Calculated properties

* pre-perovskite lead(II) titanate, (100) surface plane, terminated by Pb (out of PbO) over O, O, O (out of PbO) and PbTi: r2SCAN surface energy σ 0.54 J/m2
* Mn$_{2}$PdTe$_{6}$ (P$\bar{3}$1m): r2SCAN+rVV10 average QTAIM atomic volume of Mn 12.5 Å³, average QTAIM atomic volume of Pd 18.0 Å³, average QTAIM atomic volume of Te 31.4 Å³
* La$_{2}$AuZn$_{4}$Si$_{3}$ (P$\bar{4}$m2): r2SCAN Drude plasma energy ħΩ_p 3.27 eV, square root of the mean-square Fermi velocity 5.94 ×10⁵ m/s, bulk resistivity × electron mean free path 30.9 ×10⁻¹⁶ Ω m², min. plasma freq. 1.29 eV, largest principal plasma frequency 3.90 eV, figure of merit ρλ along the optimal transport axis 22.5 ×10⁻¹⁶ Ω m²
* Bi2MnO4 (P42/mbc): r2SCAN+U maximum on-site magnetic moment 4.21 μB, spontaneous magnetization 0.00 T, energy by which FM order is favored over the best competing order -17 meV per magnetic atom
* CaNp(PO$_{4}$)$_{2}$ (C2): r2SCAN+U modulus of the Np atomic spin moment with SO coupling 2.55 μB, total m$_{s}$ (with SOC) 2.87 μB per formula unit
* Sr$_{2}$In (P$\bar{6}$2m): r2SCAN+SOC cell volume per atom 40.2 A^3/atom
* hydrazinium cadmium sulfate (P$\bar{1}$), conduction electrons: HSE06 + SOC Seebeck coefficient at 900 K and a carrier concentration of 1e+18 cm⁻³ -614 μV K⁻¹, Seebeck coefficient at 900 K and a carrier concentration of 1e+19 cm⁻³ -417 μV K⁻¹, Seebeck coefficient at 900 K and a carrier concentration of 1e+20 cm⁻³ -225 μV K⁻¹, Seebeck coefficient at 900 K and a carrier concentration of 1e+21 cm⁻³ -72 μV K⁻¹
* Ga$_{2}$AlSb$_{2}$As (Imm2): PET-OMat-S (machine-learned potential) cell volume per atom 27.8 A^3/atom
* Sr$_{2}$Cu$_{3}$O$_{4}$Cl$_{2}$ (I4/mmm), (112) surface plane, terminated by Sr over CuO$_{2}$Cl$_{2}$, from the bulk band edges: r2SCAN conduction band minimum below the vacuum level 3.21 eV
* NiCu (R$\bar{3}$m): r2SCAN unscreened free-carrier plasma energy ħω_p 5.42 eV, lowest bare plasma energy over all polarisations 4.44 eV, lowest-energy plasmon 10.91 eV, negative of the ratio of the real to the imaginary part of the permittivity at 633 nm 0.82, solar-weighted absorptance of an optically thick sample 27 %, visible light transmission (VLT) through a 10 nm film 25 %
* FeIn$_{2}$SnO$_{6}$ (P1): HSE06 largest absolute integrated magnetization in any Fe atomic sphere 3.43 μB
* CaCu5-type SrPt$_{5}$: r2SCAN L* (CIELAB colour) 84, a* value -2, b* 2, CIELAB chroma C* 3
* Sc$_{4}$RhAgAu$_{2}$ (R$\bar{3}$m): r2SCAN Sc 3d PDOS per atom integrated over occupied states 1.8, band center ε_3d − E$_{F}$ of occupied Sc states -2.34 eV, Rh 4d PDOS per atom integrated over occupied states 8.5, band center ε_4d − E$_{F}$ of occupied Rh states -2.64 eV, Ag 4d PDOS per atom integrated over occupied states 9.8, band center ε_4d − E$_{F}$ of occupied Ag states -5.37 eV
* PtAg$_{3}$ (Pm$\bar{3}$m): vdW-DF2 cell volume per atom 19.1 A^3/atom
* W$_{2}$SeTe$_{3}$ (P$\bar{3}$m1), neutral Te self-interstitial, 48-atom supercell, referenced to the pure elements: rVV10 (remark: doubtful: the cells may differ in a second way, such as a distortion that only some of them made, so their differences needn't come from the stated change) ΔE$_{f}$ 2.61 eV
* Ca$_{2}$SnO$_{2}$S$_{2}$ (C2/m), conduction electrons: HSE06 + SOC highest power factor normalised by the relaxation time at 300 K 13 ×10¹⁰ W/(m K² s), highest power factor normalised by the relaxation time at 600 K 26 ×10¹⁰ W/(m K² s), highest power factor normalised by the relaxation time at 900 K 39 ×10¹⁰ W/(m K² s)